Simulation summary

crystal, space group, theory, remark, result
Y₅Sr₂As₅, I4/mmm, r2SCAN+rVV10, -, magnetic moment per formula unit 0.55 μB
Fe₃Ir₃CrV, P6̄m2, PBEsol+SOC, doubtful; another spin order may be lower, total spin moment per formula unit 3.78 μB
ScNi2, Fd-3m, revPBE, -, magnetic moment per formula unit 0.00 μB
NbTaTi, Fmm2, DFT (r2SCAN), -, magnetic moment 0.00 μB per formula unit
Zn₂CdZr₄, Cmmm, DFT (r2SCAN), -, magnetic moment 0.00 μB per formula unit
BiAl₂In₂As₃, P3m1, optB86b-vdW, -, M_tot 0.00 μB per formula unit
FePt₃, R3̄m, revTPSS, another spin order may be lower, net moment per formula unit 3.64 μB
Zn₂Mn₆CN, Fm3̄m, LDA (VWN), another spin order may be lower, magnetic moment 13.74 μB per formula unit